Compound; Space group; System; Theory; Remark; Result
Ni(111) on ZrSiO4(101) (zircon structure); -; -; r2SCAN+rVV10; this method failed a lab check: a work of adhesion's change between two substrates; "ideal work of separation 1.46 J/m^2; W_adh (upper limit 2 × metal surface energy) 1.46 J/m^2; wetting angle θ 114 deg"
Ca₂Pd₃Ag; R3̄m; -; HSE06; without LO-TO splitting; ω_max(Γ) 232 1/cm
Fm-3m Ca(100) on Pm-3m CsPbBr3(100); -; -; r2SCAN+rVV10; -; minimum interfacial distance 2.76 angstrom
CuGa₂AsS₂; I4̄m2; under uniaxial strain of +2% in the [100] direction; PET-MAD-S 1.6+D3(BJ) (machine-learned potential); -; lowest Γ-point phonon frequency excluding acoustic modes (imaginary reported as negative) 71.12 1/cm